Simulation summary

Compound	Space group	Case	Functional	Remark	Result
PrErH₂Cl₄	P6̄m2, No. 187	O_Cl, Wyckoff 2i, x = 2/3, y = 1/3, z = 0.14	r²SCAN+rVV10 with HSE06 band edges	-	zero-phonon line energy E_ZPL for capture of a hole by the defect with charge -1 2.85 eV; Franck–Condon shift for hole capture at charge -1 2.44 eV
Ge(TeO₃)₂	P2₁/c, No. 14	Sb_Ge	r²SCAN with HSE06 band edges	-	zero-phonon line energy E_ZPL for capture of a hole by the defect with charge -1 3.54 eV; Franck–Condon shift for hole capture at charge -1 1.50 eV; ⟨ħω⟩ (h⁺ capture, initial q = -1) 42 meV; ΔE_b (classical, nonradiative hole capture, q = -1) 0.69 eV; PL band maximum ħω_max for radiative capture of a VBM hole in charge state -1 2.04 eV; spectral width of the emission at T = 300 K (h⁺ capture, initial q = -1) 0.72 eV
BeGeP2	I-42d	interstitial Ge	r²SCAN with HSE06 band edges	further charges may be stable	zero-phonon line for electron capture in charge state +1 0.96 eV; Franck–Condon relaxation energy on electron trapping by the +1 charge state 0.43 eV; PL peak position for radiative electron capture by the +1 charge state 0.54 eV; PL band width W(300 K) for electron capture by the +1 state 0.35 eV
HfW₂O₈	P2₁3, No. 198	Nb_W, position 4a, x/a = 0.85, y/b = 0.85, z/c = 0.85	r²SCAN with HSE06 band edges	further charges may be stable	zero-phonon line for electron capture in charge state 0 3.99 eV; Franck–Condon relaxation energy on electron trapping by the 0 charge state 1.16 eV; mean phonon energy of the q → q − 1 electron-capture transition with q = 0 79 meV; lower bound on the HR factor for electron capture at charge 0 14.7; classical barrier for nonradiative electron capture in the 0 charge state 1.71 eV; PL peak position for radiative electron capture by the 0 charge state 2.82 eV
reidite (ZrSiO4)	I41/a	interstitial Si	r²SCAN with HSE06 band edges	further charges may be stable	zero-phonon line energy E_ZPL for capture of a hole by the defect with charge +2 3.96 eV; Franck–Condon shift for hole capture at charge +2 1.46 eV; ⟨ħω⟩ (h⁺ capture, initial q = +2) 70 meV; Huang–Rhys factor S (lower bound, hole capture, q = +2) 21.0; ΔE_b (classical, nonradiative hole capture, q = +2) 1.06 eV; PL band maximum ħω_max for radiative capture of a VBM hole in charge state +2 2.49 eV
AgNiSbS3	P212121	F on S's site, site 4a at 0.16 0.12 0.91	r²SCAN with HSE06 band edges	-	zero-phonon line energy E_ZPL for capture of a hole by the defect with charge 0 0.95 eV; Franck–Condon shift for hole capture at charge 0 0.20 eV; ⟨ħω⟩ (h⁺ capture, initial q = 0) 31 meV; Huang–Rhys factor S (lower bound, hole capture, q = 0) 6.4; ΔE_b (classical, nonradiative hole capture, q = 0) 0.69 eV; PL band maximum ħω_max for radiative capture of a VBM hole in charge state 0 0.75 eV
ceria (CeO2)	Fm-3m	interstitial Ru	r²SCAN with HSE06 band edges	further charges may be stable	zero-phonon line energy E_ZPL for capture of a hole by the defect with charge +3 2.03 eV; Franck–Condon shift for hole capture at charge +3 1.12 eV; ⟨ħω⟩ (h⁺ capture, initial q = +3) 39 meV; Huang–Rhys factor S (lower bound, hole capture, q = +3) 28.9; ΔE_b (classical, nonradiative hole capture, q = +3) 0.19 eV; PL band maximum ħω_max for radiative capture of a VBM hole in charge state +3 0.91 eV
Li₄UO₅	I4/m, No. 87	Mg_Li	r²SCAN with HSE06 band edges	-	zero-phonon line energy E_ZPL for capture of a hole by the defect with charge 0 2.86 eV; Franck–Condon shift for hole capture at charge 0 0.45 eV; ⟨ħω⟩ (h⁺ capture, initial q = 0) 88 meV; Huang–Rhys factor S (lower bound, hole capture, q = 0) 5.1; ΔE_b (classical, nonradiative hole capture, q = 0) 3.21 eV; PL band maximum ħω_max for radiative capture of a VBM hole in charge state 0 2.41 eV
Ag2PO3F	C2/c	F vacancy	r²SCAN with HSE06 band edges	-	zero-phonon line energy E_ZPL for capture of a hole by the defect with charge 0 1.55 eV; Franck–Condon shift for hole capture at charge 0 0.68 eV; ⟨ħω⟩ (h⁺ capture, initial q = 0) 35 meV; ΔE_b (classical, nonradiative hole capture, q = 0) 0.28 eV; PL band maximum ħω_max for radiative capture of a VBM hole in charge state 0 0.87 eV; spectral width of the emission at T = 300 K (h⁺ capture, initial q = 0) 0.47 eV
CuAlSnSe₄	I4̄, No. 82	N_Se	r²SCAN+rVV10 with HSE06 band edges	further charges may be stable	zero-phonon line for electron capture in charge state 0 1.01 eV; Franck–Condon relaxation energy on electron trapping by the 0 charge state 0.18 eV; mean phonon energy of the q → q − 1 electron-capture transition with q = 0 43 meV; lower bound on the HR factor for electron capture at charge 0 4.3; classical barrier for nonradiative electron capture in the 0 charge state 0.94 eV; PL peak position for radiative electron capture by the 0 charge state 0.83 eV
CaZn(CO3)2	R-3	Al on Zn's site	r²SCAN with HSE06 band edges	further charges may be stable	zero-phonon line energy E_ZPL for capture of a hole by the defect with charge 0 4.37 eV; Franck–Condon shift for hole capture at charge 0 2.38 eV; ⟨ħω⟩ (h⁺ capture, initial q = 0) 93 meV; Huang–Rhys factor S (lower bound, hole capture, q = 0) 25.5; ΔE_b (classical, nonradiative hole capture, q = 0) 0.41 eV; PL band maximum ħω_max for radiative capture of a VBM hole in charge state 0 1.99 eV
ZnRh₂O₄ spinel	-	V_O	r²SCAN with HSE06 band edges	-	zero-phonon line energy E_ZPL for capture of a hole by the defect with charge -1 2.32 eV; Franck–Condon shift for hole capture at charge -1 0.40 eV; ⟨ħω⟩ (h⁺ capture, initial q = -1) 43 meV; Huang–Rhys factor S (lower bound, hole capture, q = -1) 9.2; ΔE_b (classical, nonradiative hole capture, q = -1) 2.30 eV; PL band maximum ħω_max for radiative capture of a VBM hole in charge state -1 1.92 eV
orthorhombic Sb2Se3	Pnma	Na on Sb's site, site 4c at 0.03 0.25 0.17	r²SCAN+rVV10 with HSE06 band edges	further charges may be stable	zero-phonon line for electron capture in charge state 0 0.75 eV; classical barrier for nonradiative electron capture in the 0 charge state 0.01 eV
C16H10Cl4O6Zn	P-1	F on O's site, site 2i at 0.03 0.97 0.68	r²SCAN+rVV10 with HSE06 band edges	further charges may be stable	zero-phonon line for electron capture in charge state +1 2.60 eV; Franck–Condon relaxation energy on electron trapping by the +1 charge state 1.20 eV; mean phonon energy of the q → q − 1 electron-capture transition with q = +1 77 meV; PL peak position for radiative electron capture by the +1 charge state 1.40 eV; PL band width W(300 K) for electron capture by the +1 state 0.75 eV
KSc₂F₇	Cmmm, No. 65	Ba_K	r²SCAN with HSE06 band edges	further charges may be stable; Its formation energy is below zero at every Fermi level, so either the crystal takes up this defect in bulk, or a competing phase that would limit it isn't listed	zero-phonon line energy E_ZPL for capture of a hole by the defect with charge 0 6.70 eV; Franck–Condon shift for hole capture at charge 0 1.52 eV; ⟨ħω⟩ (h⁺ capture, initial q = 0) 62 meV; ΔE_b (classical, nonradiative hole capture, q = 0) 4.39 eV; PL band maximum ħω_max for radiative capture of a VBM hole in charge state 0 5.18 eV; spectral width of the emission at T = 300 K (h⁺ capture, initial q = 0) 0.79 eV
Ba₂AlNbO₆	Fm3̄m, No. 225	Al_Nb	r²SCAN with HSE06 band edges	-	zero-phonon line for electron capture in charge state -1 3.18 eV; Franck–Condon relaxation energy on electron trapping by the -1 charge state 0.89 eV; mean phonon energy of the q → q − 1 electron-capture transition with q = -1 59 meV; lower bound on the HR factor for electron capture at charge -1 15.1; classical barrier for nonradiative electron capture in the -1 charge state 1.47 eV; PL peak position for radiative electron capture by the -1 charge state 2.29 eV